Calculated properties

Task: estimate the PBEsol result for AuIn2 [Fm-3m].
Answer: unit cell volume 280.3 Å³ and number of formula units Z 4

Task: estimate the EAM (force field) result for tetragonal Pd<sub>5</sub>Pt<sub>4</sub> [I4/mmm].
Answer: unit cell volume 272.7 Å³ and number of atoms in the cell 18